We ran HSE06 + spin-orbit coupling on electrons in Ca2BN2Cl (Pnma) and found that its Seebeck coefficient (1e+18 cm⁻³ doping, 900 K) is -534 μV/K, its Seebeck coefficient (1e+19 cm⁻³ doping, 900 K) is -337 μV/K and its Seebeck coefficient (1e+20 cm⁻³ doping, 900 K) is -158 μV/K.

We ran r2SCAN + spin-orbit coupling on holes in Bi2Ge3Se6 (R3m) (remark: The undoped crystal's own electrons and holes change the coefficient by 10 μV/K or more up to 10²⁰ per cm³ at 300 K, up to 10²¹ at 600 K and up to 10²¹ at 900 K, and the second set's often at heavier doping and lower temperature too. Those values, of which some even have their sign reversed, hang on the overlap, and on giving electrons and holes the same relaxation time. r2SCAN can close a real gap. HSE06 gives these bands no gap) and found that its Seebeck coefficient (1e+18 cm⁻³ doping, 900 K) is -10 μV/K, its Seebeck coefficient (1e+19 cm⁻³ doping, 900 K) is -10 μV/K and its Seebeck coefficient (1e+21 cm⁻³ doping, 900 K) is 7 μV/K.

We ran r2SCAN + spin-orbit coupling on conduction electrons in cubic perovskite LaGaO₃ and found that its Seebeck coefficient (1e+18 cm⁻³ doping, 900 K) is -641 μV/K, its Seebeck coefficient (1e+19 cm⁻³ doping, 900 K) is -444 μV/K, its Seebeck coefficient (1e+20 cm⁻³ doping, 900 K) is -251 μV/K and its Seebeck coefficient (1e+21 cm⁻³ doping, 900 K) is -93 μV/K.

When holes in sodium silver arsenide Na₂AgAs (#63) is calculated with HSE06 + spin-orbit coupling, the Seebeck coefficient (1e+18 cm⁻³ doping, 900 K) is 702 μV/K, the Seebeck coefficient (1e+19 cm⁻³ doping, 900 K) is 515 μV/K, the Seebeck coefficient (1e+20 cm⁻³ doping, 900 K) is 322 μV/K and the Seebeck coefficient (1e+21 cm⁻³ doping, 900 K) is 154 μV/K.

When holes in paraelectric Sn₂P₂S₆ is calculated with HSE06 + spin-orbit coupling, the Seebeck coefficient (1e+18 cm⁻³ doping, 900 K) is 723 μV/K, the Seebeck coefficient (1e+19 cm⁻³ doping, 900 K) is 524 μV/K, the Seebeck coefficient (1e+20 cm⁻³ doping, 900 K) is 327 μV/K and the Seebeck coefficient (1e+21 cm⁻³ doping, 900 K) is 137 μV/K.

We ran HSE06 + spin-orbit coupling on electrons in Ca4Se3S (P4/mmm) and found that its Seebeck coefficient (1e+18 cm⁻³ doping, 900 K) is -632 μV/K, its Seebeck coefficient (1e+19 cm⁻³ doping, 900 K) is -434 μV/K, its Seebeck coefficient (1e+20 cm⁻³ doping, 900 K) is -241 μV/K and its Seebeck coefficient (1e+21 cm⁻³ doping, 900 K) is -86 μV/K.

When conduction electrons in Ba₂ZnAsN (#11) is calculated with HSE06 + spin-orbit coupling, the Seebeck coefficient (1e+18 cm⁻³ doping, 900 K) is -696 μV/K, the Seebeck coefficient (1e+19 cm⁻³ doping, 900 K) is -508 μV/K, the Seebeck coefficient (1e+20 cm⁻³ doping, 900 K) is -311 μV/K and the Seebeck coefficient (1e+21 cm⁻³ doping, 900 K) is -124 μV/K.